Calculated properties

| crystal | method | remark | thermal conductivity at 300 K from Allen-Feldman theory [W/m-K] | heat diffusivity at 300 K [mm²/s] |
|---|---|---|---|---|
| a-Sb-Se-As (33 at.% Se and 21 at.% As, balance Sb) | r2SCAN+rVV10 | a learned potential made the glass; this method failed its lab check; its conductivities tend to be low | 0.169 | 0.124 |